{"formula": "NbRe3Ta4", "sg": "Pmmm, orthorhombic", "xc": "r²SCAN", "volume of the unit cell (8 atoms) [Å³]": 132.4, "volume per atom [Å³]": 16.55}
{"formula": "Nb3Sn", "sg": "Pm-3m", "xc": "PET-MAD-S 1.6 (machine-learned potential)", "volume of the unit cell (4 atoms) [Å³]": 75.07}